Computed values

Compound, Symmetry, Case, Method, Remark, Result
Ti2CaSrO6, Pmc21, Ti vacancy, HSE06, -, transition level above valence band (+2/0) 1.34 eV; transition level below conduction band (+2/0) 2.54 eV; transition level above valence band (0/-4) 1.56 eV; transition level below conduction band (0/-4) 2.32 eV
BaSnTe2, P21/c, at 300 K, r²SCAN+rVV10, -, lattice thermal conductivity within one 100 nm grain (a) 0.88 W/(m K); lattice thermal conductivity within one 100 nm grain (b) 0.51 W/(m K); lattice thermal conductivity within one 100 nm grain (c) 1.2 W/(m K)
Ce2Ga3Sn3, Pmmm, -, r2SCAN, -, density 7.46 g/cm³; energy above competing phases 42 meV/atom; cohesive energy 3.81 eV/atom; states at Fermi level 0.72 per eV per atom
Ni15TiSi4, P4/mmm, -, r2SCAN, -, net moment 0.00 μB per atom
Sc4C2SbAs, P-6m2, -, PBEsol, without LO-TO splitting, top optical phonon 550 cm⁻¹
P-421m AgYTe2(001) on Cmc21 Si2N2O(110), -, -, r²SCAN+rVV10 with HSE06 band edges, -, valence offset (film less substrate) 1.42 eV; conduction offset (film less substrate) -3.79 eV
TiCeNa2Cl8, P2/m, -, r²SCAN+U+rVV10, -, "band centre from the valence band top (filled shells, Cl 3p) -3.79 eV"
Sn2PtTi6, P-62m, -, PBEsol, -, energy of formation -0.48 eV per atom
PtAc4Se3, Cmmm, "neutral Ac vacancy, Ac-rich chemical potentials, position 4i, (x, y, z) = (0, 0.25, 0)", r²SCAN+rVV10, -, unrelaxed formation energy 2.80 eV; change of net moment 0.0 μB
SrSb2O4, R-3m, -, HSE06+D3, -, calculated band gap 2.97 eV
AlNiCoZr, F-43m, -, r2SCAN, -, reflectance (450 nm) 39 %; reflectance (550 nm) 53 %; reflectance (633 nm) 58 %; reflectance (650 nm) 57 %
In3Ag4Au, P-6m2, -, HSE06, doubtful, density of states within about 0.2 eV of the Fermi level 0.350 states/eV per atom
RhCa2SrBa, P4/mmm, -, r2SCAN, -, reflectance (450 nm) 52 %; reflectance (550 nm) 47 %; reflectance (633 nm) 46 %; reflectance (650 nm) 47 %
Hf3O3N2, Cmcm, "C-on-N substitution, growth conditions giving the lowest defect formation energy", r²SCAN with HSE06 band edges, -, formation energy with Fermi level at valence band top (charge 0) 3.31 eV; formation energy with Fermi level at valence band top (charge -1) 4.72 eV
Na2BrI, R-3m, -, PET-OMAD-S (machine-learned potential), -, lowest optical phonon at the zone centre (negative if imaginary) 58.86 cm⁻¹
SnIn2ZnP4, I-42m, -, r2SCAN, -, static permittivity 12.8